First-principles data

Task: estimate the r2SCAN+rVV10 with HSE06 band edges result for a substitutional Se impurity at the Te site (Se_{Te}) in Cs2Te3 in Cmc21, No. 36 (site 8b at 0.25 0.33 0.85, in the growth that favours it most).
Answer: formation energy with Fermi level at valence band top (charge 0) 0.06 eV, formation energy with Fermi level at valence band top (charge -1) 1.61 eV and formation energy with Fermi level at valence band top (charge -2) 2.75 eV

Task: estimate the r2SCAN with HSE06 band edges result for a Cu vacancy defect (Vac_{Cu}) in Cu2HgSiSe3S in Cm, No. 8 (in the growth that favours it most).
Answer: formation energy with Fermi level at valence band top (charge 0) 0.78 eV and formation energy with Fermi level at valence band top (charge -1) 0.83 eV

Task: estimate the r2SCAN+rVV10 with HSE06 band edges result for a P vacancy defect (Vac_{P}) in palladium phosphide sulfide (PdPS) in Pbcn, No. 60 (in the growth that favours it most).
Answer: formation energy with Fermi level at valence band top (charge 0) 1.91 eV

Q: What does r2SCAN with HSE06 band edges give for a substitutional Al impurity at the Be site (Al_{Be}) in BeCdGe2P4 in I-4, No. 82 (in the growth that favours it most) (remark: further charges may be stable)?
A: The formation energy with Fermi level at valence band top (charge +1) is -0.83 eV.

Q: What does r2SCAN with HSE06 band edges give for a substitutional Y impurity at the Sr site (Y_{Sr}) in BaSr2F6 in I4/mmm, No. 139 (in the growth that favours it most)?
A: The formation energy with Fermi level at valence band top (charge +1) is -7.01 eV.

Task: estimate the r2SCAN with HSE06 band edges result for a substitutional Ba impurity at the Si site (Ba_{Si}) in 3C-silicon carbide in F-43m, No. 216 (in the growth that favours it most).
Answer: formation energy with Fermi level at valence band top (charge +3) 8.54 eV, formation energy with Fermi level at valence band top (charge +2) 7.56 eV, formation energy with Fermi level at valence band top (charge +1) 8.52 eV, formation energy with Fermi level at valence band top (charge 0) 9.98 eV, formation energy with Fermi level at valence band top (charge -1) 11.89 eV and formation energy with Fermi level at valence band top (charge -2) 14.43 eV

Q: What does r2SCAN with HSE06 band edges give for a substitutional P impurity at the Si site (P_{Si}) in Ga2Si2O7 in P21/c, No. 14 (in the growth that favours it most)?
A: The formation energy with Fermi level at valence band top (charge +1) is -3.45 eV, the formation energy with Fermi level at valence band top (charge 0) is 1.66 eV and the formation energy with Fermi level at valence band top (charge -1) is 7.48 eV.

Q: What does r2SCAN with HSE06 band edges give for a B vacancy defect (Vac_{B}) in c-boron nitride (in the growth that favours it most) (remark: further charges may be stable)?
A: The formation energy with Fermi level at valence band top (charge -2) is 11.57 eV and the formation energy with Fermi level at valence band top (charge -3) is 15.81 eV.

Q: What does r2SCAN+rVV10 with HSE06 band edges give for a substitutional Pr impurity at the Zn site (Pr_{Zn}) in ordered Mg0.5Zn0.5Se in Cm, No. 8 (site 2a at 0.49 0 0.49, in the growth that favours it most) (remark: further charges may be stable)?
A: The formation energy with Fermi level at valence band top (charge +1) is -0.08 eV, the formation energy with Fermi level at valence band top (charge -1) is 5.70 eV and the formation energy with Fermi level at valence band top (charge -2) is 9.58 eV.

Q: What does r2SCAN with HSE06 band edges give for a Ge antisite on the N site (Ge_{N}) in BeGeN2 in Pna21, No. 33 (site 4a at 0.09 0.63 0.39, in equilibrium with the phases into which the crystal would decompose) (remark: further charges may be stable)?
A: The formation energy with Fermi level at valence band top (charge +3) is 2.87 eV, the formation energy with Fermi level at valence band top (charge +2) is 3.65 eV, the formation energy with Fermi level at valence band top (charge +1) is 4.77 eV, the formation energy with Fermi level at valence band top (charge 0) is 6.75 eV and the formation energy with Fermi level at valence band top (charge -1) is 9.83 eV.

Q: What does r2SCAN with HSE06 band edges give for a N vacancy defect (Vac_{N}) in Li6NBr3 in Ibca, No. 73 (site 8b at 0.25 0.25 0.25, in the growth that favours it most) (remark: further charges may be stable)?
A: The formation energy with Fermi level at valence band top (charge +3) is -3.29 eV, the formation energy with Fermi level at valence band top (charge +2) is -2.22 eV and the formation energy with Fermi level at valence band top (charge +1) is -1.15 eV.

Task: estimate the r2SCAN with HSE06 band edges result for a substitutional Ni impurity at the Ca site (Ni_{Ca}) in orthorhombic dicalcium silicide (site 4c at 0.15 0.25 0.58, in the growth that favours it most).
Answer: formation energy with Fermi level at valence band top (charge +3) 2.81 eV, formation energy with Fermi level at valence band top (charge +2) 2.30 eV, formation energy with Fermi level at valence band top (charge +1) 2.04 eV, formation energy with Fermi level at valence band top (charge 0) 2.03 eV, formation energy with Fermi level at valence band top (charge -1) 2.35 eV and formation energy with Fermi level at valence band top (charge -2) 3.10 eV

Task: estimate the r2SCAN with HSE06 band edges result for a S vacancy defect (Vac_{S}) in AgCuAl2S4 in I-42m, No. 121 (in the growth that favours it most).
Answer: formation energy with Fermi level at valence band top (charge +2) 1.41 eV, formation energy with Fermi level at valence band top (charge 0) 2.10 eV, formation energy with Fermi level at valence band top (charge -1) 3.84 eV and formation energy with Fermi level at valence band top (charge -2) 6.36 eV

Q: What does r2SCAN+rVV10 with HSE06 band edges give for a Sc vacancy defect (Vac_{Sc}) in ScPSe3S in P-1, No. 2 (in the growth that favours it most)?
A: The formation energy with Fermi level at valence band top (charge -3) is 5.98 eV.

Task: estimate the r2SCAN with HSE06 band edges result for a substitutional N impurity at the O site (N_{O}) in cadmium arsenate (Cd3(AsO4)2) in P21/c, No. 14 (site 4e at 0.08 0.57 0.67, in the growth that favours it most) (remark: further charges may be stable).
Answer: formation energy with Fermi level at valence band top (charge +3) -0.60 eV, formation energy with Fermi level at valence band top (charge +2) 0.56 eV, formation energy with Fermi level at valence band top (charge +1) 2.54 eV, formation energy with Fermi level at valence band top (charge 0) 3.61 eV and formation energy with Fermi level at valence band top (charge -1) 5.69 eV

Task: estimate the r2SCAN with HSE06 band edges result for interstitial Li in Li2PdO2 in Immm (in the growth that favours it most) (remark: further charges may be stable).
Answer: formation energy with Fermi level at valence band top (charge +1) 0.12 eV and formation energy with Fermi level at valence band top (charge 0) 2.28 eV